Task: estimate the HSE result for a four-coordinate vacancy with one Mg neighbor in the polar phase of HfO2 at a relative chemical potential Δμ(O) of −4.5 eV.
Answer: first-electron trap depth 1.93 eV, optical detrapping energy of the first captured electron 3.24 eV and U parameter of the defect centre 0.277 eV